Calculated properties

Compound, Space group, Theory, Result
Ce2FeNiN, P4/mmm, MACE-MPA-0 (machine-learned potential), unit cell volume 88.07 Å³; number of formula units Z 1
ThSi, Pnma, r2SCAN+D4, unit cell volume 193.2 Å³; number of atoms in the cell 8
Pb2ZnSe2Te, Immm, PBEsol, unit cell volume (12 atoms) 315.1 Å³; volume per atom 26.26 Å³
WTaN2, P3m1, PET-OMat-S (machine-learned potential), unit cell volume 50.27 Å³; number of atoms in the cell 4
PdTi2Te4, C2/m, PET-OMat-S (machine-learned potential), unit cell volume 339.1 Å³; number of formula units Z 2
Ba6In2N, Fm-3m, r2SCAN, unit cell volume (36 atoms) 1450 Å³; volume per atom 40.28 Å³
AgAu2In, F-43m, MACE-MPA-0 (machine-learned potential), unit cell volume (16 atoms) 303.8 Å³; volume per atom 18.99 Å³
PbSn2ZnS4, Cm, LDA, unit cell volume (16 atoms) 371.1 Å³